compound; symmetry; system; method; result
Cs3Rb(O2)4; I-42m; -; r²SCAN+rVV10 shifted to the HSE06 gap; "calculated absorption edge offset above Eg 0.10 eV; lowest photon energy with direct absorption coefficient α_dir ≥ 10 μm⁻¹ 2.72 eV; direct absorption coefficient at 589 nm 0.00 per μm; theoretical maximum power conversion efficiency of a 0.5 μm thick solar cell from direct absorption 7.2 %"
SrCaZnN2; I4mm; -; DFT (r2SCAN); "vibrational free energy at 50 K 49 meV/atom; vibrational free energy at 100 K 46 meV/atom; vibrational free energy at 200 K 33 meV/atom; vibrational free energy at 298 K 10 meV/atom; vibrational free energy at 600 K -99 meV/atom; vibrational free energy at 1000 K -301 meV/atom"
Sr3AlSb3; Cmce; 300 K; r²SCAN+rVV10; "third- to second-order force ratio F3/F2 in percent at classical thermal displacements 20; Γ_4ph as a percentage of Γ_total for heat-carrying phonons 7; tunnelling contribution as a percentage of thermal conductivity 11"
KNaZn2Bi2; P4mm; -; PET-MAD-S 1.6 (machine-learned potential); V/N 29.0 A^3/atom